Calculated properties

TiAuZnAl (Pmmm) | DFT (r2SCAN) | ε_1 at 633 nm: -1.4 | imaginary relative permittivity (2nk) at 633 nm: 15
Ti2TaP2 (P4/mbm) | DFT (r2SCAN) | ε_1 at 633 nm: -3.3 | imaginary relative permittivity (2nk) at 633 nm: 17
BaRhZnGa2 (P4/mmm) | DFT (r2SCAN) | ε_1 at 633 nm: 11 | imaginary relative permittivity (2nk) at 633 nm: 18
ScMgZrZn (F-43m) | DFT (r2SCAN) | ε_1 at 633 nm: -0.98 | imaginary relative permittivity (2nk) at 633 nm: 16